Calculated properties

At the r2SCAN+rVV10 level, ordered BaSe0.2S0.8 (Immm) (absolute temperature 600 K) shows a frequency below which heat is carried (50%) of 35 cm-1 and a frequency below which heat is carried (90%) of 85 cm-1.